First-principles data

Ca8BiSbTe4Br2 (C222, no. 21) by PET-MAD-S 1.6+D3(BJ) (machine-learned potential) → volume of the unit cell (Z = 2) 1002 Å³
NbWSe4 (Pmma, no. 51) by optB88-vdW → volume of the unit cell (Z = 2) 264.0 Å³
Sc4Ni3Pt (R-3m, no. 166) by r2SCAN → volume of the unit cell (hexagonal axes) 387.4 Å³, number of atoms in the cell 24, volume per atom 16.14 Å³
Hg2Zn4S3Se3 (P3m1, no. 156) by LDA → volume of the unit cell 263.4 Å³, number of formula units Z 1